Pr (α) | measured | Sommerfeld coefficient 20 mJ/(mol K²)
UAl2 (Fd-3m, C15 Laves, from fit with spin-fluctuation term) | measured | Sommerfeld coefficient 142 mJ/(mol K²)
AuIn2 (Au fcc / In sc) | measured | Sommerfeld coefficient 3.1 mJ/(mol K²)
Pr (hexagonal) | measured | Sommerfeld coefficient 22 mJ/(mol K²)
Yb | measured | Sommerfeld coefficient 2.8 mJ/(mol K²)
Pr | measured | Sommerfeld coefficient 20 mJ/(mol K²)
Pb (fcc) | measured | Sommerfeld coefficient 2.9 mJ/(mol K²)
SmCr2Al20 (Fd-3m, CeCr2Al20 type, in ordered state below 1.8 K) | measured | Sommerfeld coefficient 1000 mJ/(mol K²)
Ir | measured | Sommerfeld coefficient 3.3 mJ/(mol K²)
UGa3 (Pm-3m, AuCu3 type, antiferromagnetic phase, low temperature) | measured | Sommerfeld coefficient 52 mJ/(mol K²)
Zn | measured | Sommerfeld coefficient 0.64 mJ/(mol K²)
Th0.979U0.021 | measured | Sommerfeld coefficient 7.7 mJ/(mol K²)
Sc | measured | Sommerfeld coefficient 10 mJ/(mol K²)
Nb0.75Zr0.25 (average of two published values) | measured | Sommerfeld coefficient 9.6 mJ/(mol K²)
Ag (fcc) | measured | Sommerfeld coefficient 0.67 mJ/(mol K²)
ThNiSn (semiconductor, small value ascribed to impurities or crystal imperfection) | measured | Sommerfeld coefficient 0.9 mJ/(mol K²)